DFT results

Formula & Space group & System & experiment & Method & Result \\
\hline
MoNbS$_{4}$ & - & two-dimensional (2D) nanosheet & - & GFN1-xTB (tight binding) & near-Fermi-level density of states (DOS, window half-width ≈ 0.2 eV) 1.018 states/eV per atom \\
Co & R-3m & - & Co (P63/mmc): shear modulus = 77.47 GPa (averaged experimental value referred to 0 K); Co (hexagonal, P63/mmc): Young's modulus = 209 GPa & r2SCAN & near-Fermi-level density of states (DOS, window half-width ≈ 0.2 eV) 0.828 states/eV per atom; average v$_{F}$ 3.700 10⁵ m/s; electron spin polarization in an energy window around E$_{F}$ -69.55 %; G$_{Hill}$ 90.64 GPa; isotropic Young's modulus in the Voigt–Reuss–Hill (VRH) scheme 239.0 GPa; elastic constant C$_{11}$ 349.3 GPa \\
C$_{3}$Ge$_{3}$Si$_{4}$ & R3m, No. 160 & at a pressure of 4.5 GPa & - & r2SCAN & near-Fermi-level density of states (DOS, window half-width ≈ 0.2 eV) 0.139 states/eV per atom \\
TiCuAl & P-6m2 & (11-20) surface, 4.2 Å film & - & vdW-DF-C09 & near-Fermi-level density of states (DOS, window half-width ≈ 0.2 eV) 1.245 states/eV per atom \\